Computed values

Q: What does optPBE-vdW give for LaNi<sub>2</sub>PC (Cmcm, No. 63)?
A: The calculated energy gap is 0.0 eV.

Q: What does r2SCAN+rVV10 give for the MnPt(101) [P4/mmm]/ZnSiN<sub>2</sub>(010) [Pna2<sub>1</sub>] interface (remark: this method failed a lab check: work of separation)?
A: The interfacial work of separation is 2.27 J m-2.

Task: estimate the r2SCAN + spin-orbit coupling result for Cu<sub>2</sub>ZrSe<sub>2</sub>S (C2/m, No. 12) (remark: The undoped crystal's own electrons and holes change the coefficient by 10 μV/K or more up to 10¹⁸ per cm³ at 600 K and up to 10¹⁹ at 900 K, and the second set's often at heavier doping and lower temperature too. Those values hang on the gap, and on giving electrons and holes the same relaxation time. r2SCAN usually makes a gap too narrow).
Answer: Seebeck coefficient S (undoped, DOS scattering, 300 K) 322 uV/K, Seebeck coefficient S (undoped, DOS scattering, 600 K) -57 uV/K and Seebeck coefficient S (undoped, DOS scattering, 900 K) -145 uV/K

Task: estimate the r2SCAN+rVV10 result for RbBaVS4 (P21/m).
Answer: valence-band separation E<sub>v1</sub> − E<sub>v2</sub> 0.07 eV

Q: What does r2SCAN+U give for a random alloy of Ca0.125Sr0.875V4O9 (P4/n)?
A: The formation energy from the elements is -2.7 eV/atom.

Q: What does r2SCAN give for Sc<sub>5</sub>Rh<sub>4</sub>Zn (P4/mmm, No. 123)?
A: The cell volume per atom is 17 Å³ per atom.

Task: estimate the r2SCAN+rVV10 with HSE06 band edges result for Mg on Si's site in Cu2MgSiTe4 (I-42m) (in the growth that favours it most).
Answer: defect formation energy with E<sub>F</sub> halfway between the VBM and CBM 0.93 eV

Q: What does r2SCAN give for Cs<sub>2</sub>RbCa<sub>2</sub>F<sub>7</sub> (I4/mmm, No. 139)?
A: The ΔE<sub>hull</sub> is 7 meV/atom, the crystal binding energy relative to isolated atoms is 4.62 eV/atom and the ρ<sub>calc</sub> is 3.95 g/cm^3.